Simulation summary

C14H12ClIN2O3 (P-1) by r²SCAN+rVV10 → electron m* at 11° relative to the a axis 2.9 m_e, conduction-band effective mass at 12° from the c axis 7.9 m_e, m_e* at 3° from the (010) plane normal 32 m_e
dysprosium vanadate (I41/amd) by r2SCAN → electron mass m* in the basal (ab) plane 1.4 m_e, electron effective mass m_e* along the c direction 0.99 m_e
Mg3CrN3 (magnesium chromium nitride) (P63/mmc) by r2SCAN → electron mass m* in the basal (ab) plane 1.3 m_e, electron effective mass m_e* along the c direction 6.2 m_e
Rb2PmBiS4 (rubidium promethium bismuth sulfide) (P2/m) by r²SCAN+rVV10 → conduction-band effective mass along b 0.21 m_e, electron effective mass m* along a direction tilted 4° from the reciprocal axis a* 0.72 m_e, conduction-band effective mass at 4° from the c axis 2.0 m_e
Fr2K4Zn2O5 (francium potassium zinc oxide) (C2/m) by r2SCAN → m_e* (4° from [10−1]) 0.33 m_e, conduction-band effective mass along b 0.39 m_e, m_e* (4° from [101]) 0.45 m_e
K2CoTiS4 (Fddd) by r²SCAN+rVV10 → electron effective mass m_e* along the a direction 0.73 m_e
Cs2NaSb (P63/mmc) by r²SCAN+rVV10 → electron mass m* in the basal (ab) plane 0.18 m_e, electron effective mass m_e* along the c direction 0.27 m_e
DyCdInCl6 (dysprosium cadmium indium chloride) (P-31c) by r²SCAN+rVV10 → electron mass m* in the basal (ab) plane 0.61 m_e, electron effective mass m_e* along the c direction 1.2 m_e